Simulation summary

* Fr2LiH3 (Cmcm): r2SCAN+rVV10 cell volume 588.2 Å³, number of atoms in the cell 24
* phosphorus(V) nitride (No. 14): r²SCAN conventional cell volume 362.2 Å³, number of formula units Z 4
* Ta₃Zn₄ (No. 139): r²SCAN volume of the unit cell (Z = 2) 217.6 Å³
* GaAl₂As₃ (No. 119): PBE+D3(BJ) cell volume 275.9 Å³, number of formula units Z 2
* L12 TiIr3 (Pm-3m): r²SCAN unit-cell volume (Z = 1) 57.39 Å³
* CaBe(CO3)F2 (Pma2): r²SCAN volume of the conventional unit cell (16 atoms) 203.8 Å³
* PtZn₂ (No. 164): r²SCAN volume of the conventional unit cell (3 atoms) 43.74 Å³
* Mg3FeO4 (Pm-3m): r²SCAN cell volume V (Z = 1) 76.08 Å³, volume per atom 9.510 Å³